AgZn3(CO3)4 (No. 5)
functional: r2SCAN
constant-volume heat capacity (Cv, 50 K): 58 J/(mol K)
constant-volume heat capacity (Cv, 100 K): 158 J/(mol K)
constant-volume heat capacity (Cv, 200 K): 260 J/(mol K)
constant-volume heat capacity (Cv, 298 K): 318 J/(mol K)
constant-volume heat capacity (Cv, 600 K): 416 J/(mol K)
constant-volume heat capacity (Cv, 1000 K): 462 J/(mol K)

Eu3Rh8B6 (Fmmm)
functional: r2SCAN
E_above_hull: 0.0 meV per atom
energy of cohesion: 5.83 eV/atom
electronic DOS g(EF): 0.53 per eV per atom
unenhanced Sommerfeld coefficient γ: 21.2 mJ/(mol K²)
mass per unit volume: 9.58 g/cm^3

Ag3CrSe4 (No. 215)
functional: r2SCAN+rVV10
constant-volume heat capacity (Cv, 50 K): 86.4 J/(mol K)
constant-volume heat capacity (Cv, 100 K): 144.0 J/(mol K)
constant-volume heat capacity (Cv, 200 K): 180.8 J/(mol K)
constant-volume heat capacity (Cv, 298 K): 190.4 J/(mol K)
constant-volume heat capacity (Cv, 600 K): 197.6 J/(mol K)
constant-volume heat capacity (Cv, 1000 K): 198.4 J/(mol K)

double perovskite LiBa2ReO6 (No. 225)
functional: r2SCAN
phonon contribution to the entropy (T = 50 K): 23 J/(mol K)
phonon contribution to the entropy (T = 100 K): 73 J/(mol K)
phonon contribution to the entropy (T = 200 K): 165 J/(mol K)
phonon contribution to the entropy (T = 298 K): 238 J/(mol K)
phonon contribution to the entropy (T = 600 K): 392 J/(mol K)
phonon contribution to the entropy (T = 1000 K): 514 J/(mol K)

CrMoCN (11-20) surface (No. 164), 4.1 Å slab
functional: PBEsol+DMFT
Sommerfeld constant: 13.488 mJ/(mol K²)

Ti5Ru4Al (No. 123)
functional: r2SCAN
E_above_hull: 30 meV per atom
energy of cohesion: 5.95 eV/atom
electronic DOS g(EF): 0.45 per eV per atom
unenhanced Sommerfeld coefficient γ: 10.7 mJ/(mol K²)
mass per unit volume: 7.58 g/cm^3

La2Ni4Ge3Si (P-4m2)
functional: r2SCAN
E_above_hull: 18 meV per atom
energy of cohesion: 5.00 eV/atom
electronic DOS g(EF): 0.63 per eV per atom
unenhanced Sommerfeld coefficient γ: 14.9 mJ/(mol K²)
mass per unit volume: 7.49 g/cm^3

Sn3GeO5 (No. 4)
functional: r2SCAN, harmonic, at constant volume
harmonic vibrational heat capacity at 298 K calculated with r2SCAN: 182.7 J/(mol K)

Ti2MoNi (No. 123)
functional: PBEsol+DMFT
Sommerfeld constant: 10.348 mJ/(mol K²)

amorphous Ge32Se39Te29
functional: r2SCAN+rVV10
remark: a learned potential made the glass
vibrational entropy at 300 K: 5.15 k_B per atom
ZPE: 25.1 meV per atom

Ti2CO (I41/amd), (110) surface, 4.5 Å film
functional: PBEsol+DMFT
Sommerfeld constant: 6.224 mJ/(mol K²)

BaAg4Sb3 (No. 123)
functional: r2SCAN+rVV10
E_above_hull: 51 meV per atom
energy of cohesion: 3.22 eV/atom
electronic DOS g(EF): 0.30 per eV per atom
unenhanced Sommerfeld coefficient γ: 5.60 mJ/(mol K²)
mass per unit volume: 7.61 g/cm^3
formation energy with SOC: -0.313 eV/atom

Na2MgMnF6 (No. 29)
functional: a learned potential, harmonic, at constant volume, on a structure that the potential relaxed and DFT didn't
harmonic heat capacity at 298 K by a learned potential: 215 J/(mol K)

molybdenum diarsenide (MoAs2) (No. 36)
functional: PBEsol+DMFT
Sommerfeld constant: 1.701 mJ/(mol K²)

CoFe (No. 12), biaxially strained by +1.5% in the (001) plane
functional: PBEsol+DMFT
Sommerfeld constant: 16.368 mJ/(mol K²)

amorphous 36.1Al2O3–49GeO2–15SrO (mol%)
functional: r2SCAN+rVV10
remark: a learned potential made the glass
vibrational entropy at 300 K: 2.00 k_B per atom
ZPE: 82.5 meV per atom

Ca3Pd2Zn9 (No. 71)
functional: r2SCAN
E_above_hull: 20 meV per atom
energy of cohesion: 2.38 eV/atom
electronic DOS g(EF): 0.40 per eV per atom
unenhanced Sommerfeld coefficient γ: 13.3 mJ/(mol K²)
mass per unit volume: 6.09 g/cm^3

AgCuPO4 (No. 82)
functional: r2SCAN
constant-volume heat capacity (Cv, 50 K): 33.6 J/(mol K)
constant-volume heat capacity (Cv, 100 K): 65.1 J/(mol K)
constant-volume heat capacity (Cv, 200 K): 102.9 J/(mol K)
constant-volume heat capacity (Cv, 298 K): 125.3 J/(mol K)
constant-volume heat capacity (Cv, 600 K): 156.1 J/(mol K)
constant-volume heat capacity (Cv, 1000 K): 167.3 J/(mol K)

Cs3Eu4Cl12 (Im-3)
functional: r2SCAN+rVV10
E_above_hull: 9 meV per atom
energy of cohesion: 4.10 eV/atom
electronic DOS g(EF): 0.89 per eV per atom
unenhanced Sommerfeld coefficient γ: 39.9 mJ/(mol K²)
mass per unit volume: 3.52 g/cm^3

HfSn2SiO8 (No. 35)
functional: PET-OMAD-S (machine-learned potential)
lowest zone-centre optic mode frequency (negative when imaginary): 97.34 cm^-1
linear CTE α_avg (300 K): 4.085 ×10⁻⁶ K⁻¹
mode-averaged Grüneisen parameter at T = 300 K: 0.952
constant-pressure heat capacity (Cp) at 300 K: 218.9 J/(mol K)
absolute entropy at 298.15 K: 202.2 J/(mol K)

BaNiSe3 (No. 194)
functional: PBEsol+DMFT
Sommerfeld constant: 8.465 mJ/(mol K²)

La6Co13Bi (I4/mcm)
functional: r2SCAN
E_above_hull: 19 meV per atom
energy of cohesion: 4.52 eV/atom
electronic DOS g(EF): 0.70 per eV per atom
unenhanced Sommerfeld coefficient γ: 33.2 mJ/(mol K²)
mass per unit volume: 7.84 g/cm^3
formation energy with SOC: -0.150 eV/atom

RbTlSe4 (No. 8)
functional: r2SCAN+rVV10
E_above_hull: 63 meV per atom
energy of cohesion: 2.81 eV/atom
electronic DOS g(EF): 0.07 per eV per atom
unenhanced Sommerfeld coefficient γ: 1.02 mJ/(mol K²)
mass per unit volume: 5.73 g/cm^3
formation energy with SOC: -0.459 eV/atom

TaVMoIr (F-43m)
functional: r2SCAN
E_above_hull: 72 meV per atom
energy of cohesion: 6.74 eV/atom
electronic DOS g(EF): 0.81 per eV per atom
unenhanced Sommerfeld coefficient γ: 7.68 mJ/(mol K²)
mass per unit volume: 14.21 g/cm^3
formation energy with SOC: -0.404 eV/atom